DFT results

Within r2SCAN+rVV10, monoclinic PuPb2I6 [C2/m, no. 12] is found to have a magnitude of m_s(Pu) with SOC of 5.30 μB and a total spin mag. moment incl. SO coupling of 5.61 μB per formula unit.

Within DFT-r2SCAN, CeAgSn [P63mc] is found to have a magnitude of m_s(Ce) with SOC of 1.05 μB.

Within DFT-r2SCAN, LiCuPu2O2Se2 [P-4m2] is found to have a magnitude of m_s(Pu) with SOC of 4.18 μB and a total spin mag. moment incl. SO coupling of 9.67 μB per formula unit.

ZrFePt2 [P4/mmm] was studied in DFT-r2SCAN, where its magnitude of m_s(Zr) with SOC equals 0.35 μB, its magnitude of m_s(Fe) with SOC equals 2.72 μB and its total spin mag. moment incl. SO coupling equals 2.09 μB per formula unit.